Ta2BeB2 in P4/mbm | r2SCAN meta-GGA | root mean square Fermi velocity: 5.32 10⁵ m/s | plasma frequency along the a axis: 5.25 eV | ω_p (E ∥ b): 5.25 eV | c-axis plasma frequency: 4.63 eV
Pd4Cu3Al2 in P-3m1 | r2SCAN meta-GGA | root mean square Fermi velocity: 9.92 10⁵ m/s | plasma frequency along the a axis: 6.77 eV | ω_p (E ∥ b): 6.77 eV | c-axis plasma frequency: 3.94 eV
LiBa3Ca4 in R-3m | r2SCAN meta-GGA | root mean square Fermi velocity: 2.15 10⁵ m/s | plasma frequency along the a axis: 1.73 eV | ω_p (E ∥ b): 1.73 eV | c-axis plasma frequency: 1.97 eV
Hf2Zr6C3 in R-3m | r2SCAN meta-GGA | root mean square Fermi velocity: 3.47 10⁵ m/s | plasma frequency along the a axis: 3.42 eV | ω_p (E ∥ b): 3.42 eV | c-axis plasma frequency: 1.87 eV | intermediate-to-minimum plasma frequency ratio: 1.8